| formula | space group | theory | result |
|---|---|---|---|
| orthorhombic ordered Cs$_{2}$AuP$_{0.5}$As$_{0.5}$ | Amm2 | r2SCAN | formation energy from the elements -0.6 eV/atom |
| monoclinic Na$_{3}$GaF$_{6}$ | P2$_{1}$/c | r2SCAN | bulk modulus K 55 GPa |
| tetragonal Nb$_{4}$VMo$_{5}$ | P4/mmm | r2SCAN | R(450 nm) 58 %; R(550 nm) 57 %; R(633 nm) 57 %; R(650 nm) 58 % |
| orthorhombic Ta$_{3}$Mo$_{8}$N$_{18}$ | Amm2 | r2SCAN | elastic shear modulus 171 GPa; modulus of elasticity 423 GPa |
| rhombohedral BaNi$_{2}$In | R$\bar{3}$m | r2SCAN | CIELAB lightness L* 75; a* value 3; b* (CIELAB color) -4; C* value in CIELAB color space 5 |
| monoclinic Li$_{6}$Zr$_{2}$O$_{7}$ | C2/c | HSE06 | theoretical bandgap 5.7 eV |
| orthorhombic Ba$_{2}$OIF | Cmme | r2SCAN+rVV10 | V$_{zz}$(Ba) 11.3 ×10²¹ V/m²; EFG asymmetry parameter η at the Ba site 0.03; magnitude of e²qQ/h at the Ba site 64.5 MHz; highest pure quadrupole resonance frequency of barium 32.3 MHz; V$_{zz}$(O) 0.98 ×10²¹ V/m²; EFG asymmetry parameter η at the O site 0.78 |
| monoclinic Li$_{2}$YAlSe$_{2}$S$_{2}$ | C2 | PBEsol | lowest zone-centre optic mode frequency (negative when imaginary) 71.70 cm⁻¹ |